When BeCdSi2As4 [I-4] is calculated with MACE-MPA-0 (machine-learned potential), the unit cell volume (Z = 2) is 354.6 Å³ and the volume per atom is 22.16 Å³. We ran DFT (r2SCAN) on Al3Ge2Mg3Ni [P-62m] and found that its cell volume (9 atoms) is 151.3 Å³. We ran SevenNet-l3i5 (machine-learned potential) on FeCoPdAu [Pmmm] and found that its volume of the conventional unit cell (4 atoms) is 56.97 Å³. When BaLaSi2Zn2 [P-3m1] is calculated with DFT (PBEsol), the conventional cell volume (6 atoms) is 142.3 Å³. When H4InLi4 [I4/m] is calculated with DFT (PBEsol), the volume of the conventional unit cell is 187.7 Å³ and the number of formula units Z is 2. When BaMgO2 [P3_121] is calculated with hybrid DFT (HSE06), the unit cell volume is 202.8 Å³ and the number of atoms in the cell is 12. When MgN2Zr [R-3m] is calculated with PET-MAD-S 1.6 (machine-learned potential), the unit cell volume (hexagonal axes) is 137.6 Å³ and the number of atoms in the cell is 12. We ran PET-OMAD-S (machine-learned potential) on ZrTe (zirconium monotelluride) [P-6m2] and found that its cell volume is 46.80 Å³, its number of atoms in the cell is 2 and its volume per atom is 23.40 Å³.